Computed values

Fe-Rh-Pt compound FeRhPt (I4mm, tetragonal), applied [001]–[100] shear of +2.4% / PBEsol+DMFT (remark: not the ground state) / largest local d moment surviving at long times in the paramagnet: 2.247 Bohr magnetons / max. d-shell μ_inst: 2.636 Bohr magnetons
NaCrF6 (sodium chromium fluoride) (Fm-3m, cubic), using the NaMoF6 cell parameters / PBEsol+DMFT / largest local d moment surviving at long times in the paramagnet: 1.016 Bohr magnetons / max. d-shell μ_inst: 1.676 Bohr magnetons
Cu2SiS4 (I-42m, tetragonal), using the Cu2SiSe4 cell parameters / PBEsol+DMFT / largest local d moment surviving at long times in the paramagnet: 0.055 Bohr magnetons / max. d-shell μ_inst: 0.497 Bohr magnetons / quasiparticle mass enhancement: 1.030
MoB (I41/amd) / PBEsol+DMFT / largest local d moment surviving at long times in the paramagnet: 0.000 Bohr magnetons / max. d-shell μ_inst: 1.716 Bohr magnetons / quasiparticle mass enhancement: 1.082
Mn2PtGe (P4/mmm) / PBEsol+DMFT / largest local d moment surviving at long times in the paramagnet: 3.472 Bohr magnetons / max. d-shell μ_inst: 3.645 Bohr magnetons
TiCoGe (titanium cobalt germanide) (P-62m, hexagonal), ε_biax = +3.6% in the (0001) plane, all other strains zero / PBEsol+DMFT / largest local d moment surviving at long times in the paramagnet: 0.353 Bohr magnetons / max. d-shell μ_inst: 1.620 Bohr magnetons / quasiparticle mass enhancement: 1.494
BaSrCu3O5 (barium strontium copper oxide) (Amm2, orthorhombic) / PBEsol+DMFT / largest local d moment surviving at long times in the paramagnet: 0.379 Bohr magnetons / max. d-shell μ_inst: 0.913 Bohr magnetons / quasiparticle mass enhancement: 3.178
Zr-Ni-In compound ZrNi4In (F-43m, cubic) / PBEsol+DMFT / largest local d moment surviving at long times in the paramagnet: 0.089 Bohr magnetons / max. d-shell μ_inst: 1.021 Bohr magnetons / quasiparticle mass enhancement: 1.424
La2NiGa (R3m) / PBEsol+DMFT / largest local d moment surviving at long times in the paramagnet: 0.084 Bohr magnetons / max. d-shell μ_inst: 1.032 Bohr magnetons / quasiparticle mass enhancement: 1.088
Nb-Co-Ni-Al compound NbCoNiAl (F-43m, cubic), ε_biax = -1.5% in the (001) plane, all other strains zero / PBEsol+DMFT / largest local d moment surviving at long times in the paramagnet: 0.399 Bohr magnetons / max. d-shell μ_inst: 1.712 Bohr magnetons / quasiparticle mass enhancement: 1.481
V2CSn MAX phase / PBEsol+DMFT / largest local d moment surviving at long times in the paramagnet: 0.208 Bohr magnetons / max. d-shell μ_inst: 1.819 Bohr magnetons / quasiparticle mass enhancement: 1.259
Co-Ni-Pt-Cu compound CoNi2Pt3Cu6 (C2/m, monoclinic) / PBEsol+DMFT / largest local d moment surviving at long times in the paramagnet: 1.649 Bohr magnetons / max. d-shell μ_inst: 1.879 Bohr magnetons
Ti-Ir-Mg-Al compound TiIrMgAl (F-43m, cubic) / PBEsol+DMFT / largest local d moment surviving at long times in the paramagnet: 0.054 Bohr magnetons / max. d-shell μ_inst: 1.636 Bohr magnetons
Ba2CoIr3As4 (barium cobalt iridium arsenide) (C222, orthorhombic) / PBEsol+DMFT / largest local d moment surviving at long times in the paramagnet: 0.459 Bohr magnetons / max. d-shell μ_inst: 1.441 Bohr magnetons / quasiparticle mass enhancement: 1.294
Ti3Cr3CN5 (P3m1, trigonal), neutral N monovacancy (site 4 of 5), 48-atom supercell / PBEsol+DMFT (remark: not the ground state) / largest local d moment surviving at long times in the paramagnet: 2.795 Bohr magnetons / max. d-shell μ_inst: 3.088 Bohr magnetons
Fe2Co3Ge (C2/m) / PBEsol+DMFT / largest local d moment surviving at long times in the paramagnet: 2.073 Bohr magnetons / max. d-shell μ_inst: 2.457 Bohr magnetons
TiSi3C4 (Amm2), +0.75% uniaxial strain along [010] / PBEsol+DMFT / largest local d moment surviving at long times in the paramagnet: 0.000 Bohr magnetons / max. d-shell μ_inst: 1.435 Bohr magnetons
VTiSi4 (vanadium titanium silicide) (F222, orthorhombic), (110) slab, 4.0-Å-thick slab / PBEsol+DMFT / largest local d moment surviving at long times in the paramagnet: 0.375 Bohr magnetons / max. d-shell μ_inst: 1.941 Bohr magnetons / quasiparticle mass enhancement: 1.262
Cu2CrInO4 (copper chromium indium oxide) (C2/m, monoclinic) / PBEsol+DMFT (remark: not the ground state) / largest local d moment surviving at long times in the paramagnet: 2.958 Bohr magnetons / max. d-shell μ_inst: 3.091 Bohr magnetons
NiNb2O6 (nickel niobium oxide) (Cmmm, orthorhombic) / PBEsol+DMFT (remark: not the ground state) / largest local d moment surviving at long times in the paramagnet: 1.841 Bohr magnetons / max. d-shell μ_inst: 1.889 Bohr magnetons
Ca2Ni3P4 (P-4m2), neutral Ni vacancy (site 3 of 3), 36-atom cell / PBEsol+DMFT / largest local d moment surviving at long times in the paramagnet: 0.069 Bohr magnetons / max. d-shell μ_inst: 0.986 Bohr magnetons
Fe-Ga-Al compound Fe3GaAl2 (P4/mmm, tetragonal) / PBEsol+DMFT / largest local d moment surviving at long times in the paramagnet: 0.657 Bohr magnetons / max. d-shell μ_inst: 1.772 Bohr magnetons / quasiparticle mass enhancement: 1.774
Pt-Ni compound Pt7Ni (I4/mmm, tetragonal) / PBEsol+DMFT (remark: not the ground state) / largest local d moment surviving at long times in the paramagnet: 0.723 Bohr magnetons / max. d-shell μ_inst: 1.048 Bohr magnetons / quasiparticle mass enhancement: 1.304
V6WSi (vanadium tungsten silicide) (Pm-3, cubic) / PBEsol+DMFT / largest local d moment surviving at long times in the paramagnet: 0.165 Bohr magnetons / max. d-shell μ_inst: 1.866 Bohr magnetons / quasiparticle mass enhancement: 1.226
Hf2Ir2Co2InSn (P-4m2, tetragonal) / PBEsol+DMFT / largest local d moment surviving at long times in the paramagnet: 1.043 Bohr magnetons / max. d-shell μ_inst: 1.599 Bohr magnetons / quasiparticle mass enhancement: 3.059
K2FeRuO6 (potassium iron ruthenium oxide) (R3m, rhombohedral), -1.5% [0001] uniaxial strain, lateral dimensions fixed / PBEsol+DMFT / largest local d moment surviving at long times in the paramagnet: 1.656 Bohr magnetons / max. d-shell μ_inst: 2.269 Bohr magnetons
HfNi2Si2 (hafnium nickel silicide) (I4/mmm, tetragonal) / PBEsol+DMFT / largest local d moment surviving at long times in the paramagnet: 0.053 Bohr magnetons / max. d-shell μ_inst: 0.963 Bohr magnetons / quasiparticle mass enhancement: 1.135
NiAg2CuO4 (nickel silver copper oxide) (P2/m, monoclinic) / PBEsol+DMFT / largest local d moment surviving at long times in the paramagnet: 1.766 Bohr magnetons / max. d-shell μ_inst: 1.828 Bohr magnetons
Hf-Mn-Fe compound Hf2Mn3Fe (R-3m, rhombohedral), +2% [0001] uniaxial strain, lateral dimensions fixed / PBEsol+DMFT / largest local d moment surviving at long times in the paramagnet: 0.822 Bohr magnetons / max. d-shell μ_inst: 2.183 Bohr magnetons / quasiparticle mass enhancement: 1.852
FeCoGaGe (P4/nmm), 1 + 1 superlattice / PBEsol+DMFT / largest local d moment surviving at long times in the paramagnet: 0.197 Bohr magnetons / max. d-shell μ_inst: 1.682 Bohr magnetons / quasiparticle mass enhancement: 1.434
MgMn3SeTe3 (C2) / PBEsol+DMFT / largest local d moment surviving at long times in the paramagnet: 4.807 Bohr magnetons / max. d-shell μ_inst: 4.827 Bohr magnetons
SrMn2F6 (P-31m) / PBEsol+DMFT / largest local d moment surviving at long times in the paramagnet: 4.917 Bohr magnetons / max. d-shell μ_inst: 4.925 Bohr magnetons